Task: estimate the AM05 result for Na3AsS4 (space group Pmn21).
Answer: volume of the conventional unit cell (16 atoms) 448.7 Å³ and volume per atom 28.05 Å³

Q: What does PET-MAD-S 1.6 (machine-learned potential) give for Ag3PSe4 (space group Pmn21)?
A: The unit cell volume is 389.1 Å³, the number of formula units Z is 2 and the volume per atom is 24.32 Å³.

Task: estimate the DFT-HSE06 result for Al2Ga3NP4 (space group C2).
Answer: volume of the unit cell 360.0 Å³ and number of formula units Z 2

Q: What does PET-OMAD-S+D3(BJ) (machine-learned potential) give for HgZn4Se4Te (space group Imm2)?
A: The conventional cell volume is 476.9 Å³ and the number of formula units Z is 2.

Task: estimate the DFT-PBEsol result for Mg2LaZn2 (space group Fmmm).
Answer: volume of the conventional unit cell 446.4 Å³ and number of formula units Z 4

Task: estimate the PET-OMAD-S (machine-learned potential) result for SnCd3Se2Te2 (space group C2/m).
Answer: unit cell volume 409.2 Å³ and number of formula units Z 2

Q: What does r²SCAN+rVV10 give for TlSbSi2Se6 (space group P-1)?
A: The conventional cell volume is 602.2 Å³ and the number of formula units Z is 2.

Task: estimate the DFT-PBEsol result for NbW2CN2 (space group Cm).
Answer: volume of the conventional unit cell (Z = 2) 123.7 Å³

Q: What does DFT-HSE06 give for Ba2TlNbO6 (space group C2/m)?
A: The unit-cell volume is 295.6 Å³ and the number of atoms in the cell is 20.

Q: What does r²SCANh give for Ba2OTe (space group I-42d)?
A: The conventional cell volume is 534.1 Å³, the number of formula units Z is 4 and the volume per atom is 33.38 Å³.

Q: What does HISS+SOC give for In4As2NP (space group Cm)?
A: The volume of the unit cell is 376.3 Å³ and the number of atoms in the cell is 16.

Task: estimate the MACE-MPA-0+D3(BJ) (machine-learned potential) result for ferroelectric LiNbO3 (space group R3c).
Answer: cell volume (hexagonal axes, Z = 6) 324.4 Å³

Task: estimate the DFT-PBEsol result for ordered Zr2.5Ti1.5AuAg (space group Imm2).
Answer: conventional cell volume 458.2 Å³ and number of atoms in the cell 24

Task: estimate the DFT-r2SCAN result for HfWSi (space group P3m1).
Answer: volume of the unit cell 53.32 Å³ and number of formula units Z 1

Q: What does DFT-PBEsol give for CaMgSiCO6 (space group R3)?
A: The unit cell volume (hexagonal axes) is 343.9 Å³, the number of formula units Z is 3 and the volume per atom is 11.46 Å³.

Task: estimate the DFT-r2SCAN result for marcasite-type nickel diselenide (space group Pnnm).
Answer: unit cell volume 112.0 Å³, number of formula units Z 2 and volume per atom 18.66 Å³